Computed values

compound, space group, theory, remark, total (electronic + ionic) dielectric constant, measured
ScInS2, "R-3m, rhombohedral", DFT (r2SCAN), -, 69.3, -
Sr3Ge2P4, "P2_1/c, monoclinic", r2SCAN+rVV10, -, 15.2, -
Sr3AlP3, Cmce, r2SCAN and r2SCAN+rVV10, -, 15.4, -
Cd2MgS2Te, "Imm2, orthorhombic", DFT-PBEsol, doubtful, 9.5, -
ScPSe2S2, P-1, r2SCAN and r2SCAN+rVV10, -, 9.2, -
Hf2Ni2InSb, "I-42d, tetragonal", DFT (r2SCAN), -, 25.1, -
TiRhP, "F-43m, cubic", DFT-PBEsol, -, 24.9, -
Sr2Mn2SnO8, "C2/m, monoclinic", r2SCAN+U and HSE06, -, 12.2, -
sodium ditungstate (Na2W2O7), "Cmce, orthorhombic", r2SCAN+D3, -, 8.5, "static permittivity 8.1 (ceramic, microwave frequency)"
La3(BO3)S3, P-1, DFT (r2SCAN), -, 16.2, -
double perovskite Ba2YSbO6, Fm-3m, DFT (r2SCAN), -, 21.7, static permittivity 25 (cubic)
B4N3P, "Cm, monoclinic", DFT-PBEsol, doubtful, 9.0, -
Mg2CdWO6, "R3, rhombohedral", DFT (r2SCAN), -, 16.3, -
titanite-type CaGe2O5, "C2/c, monoclinic", r2SCANh, -, 10.9, "CaGe2O5 (phase not stated): static permittivity 10.9 (ceramic, at 10 GHz)"
Rb2CaSnO4, P2/m, DFT (r2SCAN), -, 12.0, -
B2CS, "I-42d, tetragonal", DFT (r2SCAN), -, 8.9, -